DFT results

Task: estimate the r²SCAN+U result for Rb2TlNi3F12 (space group R-3m).
Answer: D(EF) with spin-orbit interaction 0.02 per eV per atom

Q: What does DFT-r2SCAN give for Zn3Al (space group Pmmm, no. 47)?
A: The average Zn Bader charge is -0.20 e and the average Al Bader charge is 0.59 e.